| Crystal | Space group | Functional | Remark | Result |
|---|---|---|---|---|
| manganese oxide (Mn5O8) | C2/m | Boltzmann equation in the hybrid HSE06 | without scattering by spins | lattice thermal conductivity anisotropy ratio κ_max/κ_min at 300 K (BTE, HSE06) 1.79; HSE06 Boltzmann-transport lattice thermal conductivity κl along the poorest-conducting direction at 300 K 9.50 W/(m·K); average κL at 300 K (HSE06, BTE) 13.86 W/(m·K); κl,avg (HSE06, T = 300 K, grain size 50 nm) 6.8 W/(m·K) |
| LiNiPO4 (lithium nickel phosphate) | Cmcm | Boltzmann equation in the hybrid HSE06 | without scattering by spins | lattice thermal conductivity anisotropy ratio κ_max/κ_min at 300 K (BTE, HSE06) 1.09; HSE06 lattice thermal conductivity along the least conductive direction at 300 K 7.80 W/(m·K); average κL at 300 K (HSE06, BTE) 8.20 W/(m·K) |